Computed values

* rubidium sodium yttrium chloride RbNa<sub>2</sub>YCl<sub>6</sub> [#146]: PET-OMAD-S (machine-learned potential) unit cell volume (hexagonal axes) 859.2 Å³, number of atoms in the cell 30
* Hf2MoTl [Fm-3m]: r2SCAN unit cell volume 318.6 Å³, number of formula units Z 4
* Sr24MnIr7O48 [P-1]: r2SCAN unit cell volume 1122 Å³, number of atoms in the cell 80, volume per atom 14.03 Å³
* NiIrCu<sub>12</sub> intermetallic [#2]: PBEsol unit cell volume 160.8 Å³, number of formula units Z 1